Fe2TcO5 (P-3c1)
functional: HSE06
V/N: 10.3 A^3/atom

Cu2CrS4 (P-42m), at 600 K
functional: r2SCAN+rVV10
κL,a: 5.5 W/(m K)
b-direction phonon thermal conductivity kph: 5.5 W/(m K)
c-axis lattice thermal conductivity: 0.93 W/(m K)

a-Ge40S33Te27
functional: r2SCAN+rVV10
remark: a learned potential made the glass
electronic dielectric constant εel: 9.95
static dielectric constant κ: 15.8

SnNi3Se2S2 (C2, #5)
functional: r²SCAN
ρλ product along the least favorable axis: 114 ×10⁻¹⁶ Ω m²